When SbAs₇O₁₂ (P1) is calculated with rev-vdW-DF2, the density ρ is 4.574 g cm⁻³, the average nearest-neighbour interatomic distance is 1.836 Å, the lattice parameter a is 5.446 Å, the length of lattice vector b is 6.879 Å, the unit-cell parameter c is 8.124 Å and the average of the 3 shortest interatomic distances from the Sb site is 2.012 Å. We ran r2SCAN+DMFT at 600 K with no U on the anions, paramagnetic, from the conductivity under 0.5 eV on VO (C2/m) and found that its DMFT plasma energy from the partial conductivity sum rule with a cutoff of 0.5 eV is 3.02 eV. We ran r2SCAN on Mn₄Co₁₁Ga₅ (R3̄m) and found that its number of electrons in occupied 4p states per Ga atom is 2.8 and its normalized first moment of the occupied Ga 4p projected density of states about EF is -3.83 eV. We ran r2SCAN on Nb₂PtS₅ (C2/m) and found that its first-neighbor distance r(Pt–S) is 2.33 Å and its first-neighbor distance r(Nb–S) is 2.45 Å. When ordered Sn₀.₃₇₅Ge₀.₆₂₅ (P4̄3m) is calculated with vdW-DF-cx, the DOS within ~0.2 eV of EF is 0.084 states/eV per atom. We ran r2SCAN on Zr₆NiSe₂ (P6̄2m) and found that its intraband plasma frequency is 2.97 eV, its RMS Fermi velocity is 3.66 ×10⁵ m/s, its ρλ is 21.7 ×10⁻¹⁶ Ω m², its ωp,min is 1.16 eV, its largest principal plasma frequency is 4.88 eV and its ρλ product along the best axis is 8.14 ×10⁻¹⁶ Ω m². We ran r2SCAN on La₄Si₂O₇S₃ (I4₁/amd) and found that its first-neighbor distance r(Si–O) is 1.63 Å, its first-neighbor distance r(La–O) is 2.44 Å and its first-neighbor distance r(La–S) is 2.92 Å. We ran SevenNet-l3i5 (machine-learned potential) on ordered TiSnTe₁.₅S₀.₅Se₂ (P1) (+2.4% shear, axes [010] and [001]) and found that its lowest optical phonon frequency at Γ (imaginary shown as negative) is 16.21 1/cm. When ordered BaIn₁.₅Al₂.₅ (P4̄m2) is calculated with r2SCAN, the PDOS(EF) of barium 5d orbitals per eV per atom of Ba is 0.19, the PDOS(EF) of indium 5s orbitals per eV per atom of In is 0.039, the PDOS(EF) of indium 5p orbitals per eV per atom of In is 0.17 and the PDOS(EF) of aluminum 3p orbitals per eV per atom of Al is 0.17. We ran r2SCAN+rVV10 on C14H16N2O6Zn (P-1) and found that its bulk modulus divided by modulus of rigidity is 2.07, its longitudinal speed of sound is 3.74 km/s, its transverse acoustic velocity is 2.03 km/s, its average sound speed v_avg is 2.26 km/s, its Debye characteristic temperature is 322 K and its minimal lattice thermal conductivity (k_min) is 0.99 W m⁻¹ K⁻¹. We ran r2SCAN on La₂RhPt (Amm2) and found that its DOS(EF) is 0.51 per eV per atom. When Ba₂Au₃Ga₄Sn (P4̄m2) is calculated with r2SCAN, the spectral extent of optical hyperbolicity is 0.00 eV and the average interband dielectric loss factor ε″ over the 800–2500 nm band is 38.